Simulation summary

Calculations on Fm-3m Al(110) on P212121 Ag2GeO3(010), fit 3 with r2SCAN+rVV10 with HSE06 band edges (remark: this method failed a lab check: a barrier's change between two metals on one substrate) yield a ΦBn of -0.206 eV and a ΦBp of 1.44 eV.